DFT results

compound & symmetry & case & method & result \\
\hline
BiCd2O2(AsO4) & Cmc21 & - & Boltzmann equation in r2SCAN & mean width of the phonons, as a share of their frequency, at 300 K by the Boltzmann equation in r2SCAN 12.92 % \\
AuAlTe2 & Pna21 & temperature: 300 & Boltzmann equation in r2SCAN & mean width of the phonons, as a share of their frequency, at 300 K by the Boltzmann equation in r2SCAN 21.40 % \\
Mg$_{2}$ZnO$_{3}$ & Immm, #71 & temperature: 300 & Boltzmann equation in r2SCAN & mean width of the phonons, as a share of their frequency, at 300 K by the Boltzmann equation in r2SCAN 1.89 %; share of the lattice thermal conductivity that is tunnelling between modes at 300 K by the Boltzmann equation in r2SCAN 3.10 % \\
Hg2CdTe2Se & Cmc21 & - & Boltzmann equation in r2SCAN+rVV10 & mean width of the phonons, as a share of their frequency, at 300 K by the Boltzmann equation in r2SCAN 8.10 % \\
Be$_{3}$CoSe$_{4}$ & P$\bar{4}$3m, #215 & temperature: 300 & Boltzmann equation in r2SCAN & mean width of the phonons, as a share of their frequency, at 300 K by the Boltzmann equation in r2SCAN 0.36 %; share of the lattice thermal conductivity that is tunnelling between modes at 300 K by the Boltzmann equation in r2SCAN 0.59 % \\